First-principles data

r2SCAN+rVV10 gives Pb6Se5S (space group C2/m) a distance to the next valence band of 0.40 eV.

MACE-MPA-0 (machine-learned potential) predicts that Ba2FeCd (space group R3m) has a shear modulus (Hill average) of 5.27 GPa, a Young's modulus (Hill average) of 13.77 GPa, an elastic constant C11 of 30.59 GPa, an elastic constant C12 of 16.06 GPa, an elastic constant C13 of 5.47 GPa and an elastic constant C33 of 10.80 GPa.

r²SCAN predicts that Y2Au2Pb (space group P4_2/mnm, #136) has a mean Bader charge (Y) of 1.75 e, a mean Bader charge (Au) of -1.49 e and a mean Bader charge (Pb) of -0.52 e.

r2SCAN+rVV10 shifted to the HSE06 gap predicts that Cs2GeTe4 (space group Pnma) has a calculated onset above band gap of 0.05 eV, an onset of direct absorption at 10 per μm of 1.61 eV, a direct absorption at 589 nm of 30 per μm and an efficiency of an ideal solar cell 0.5 μm thick by direct absorption of 29.9 %.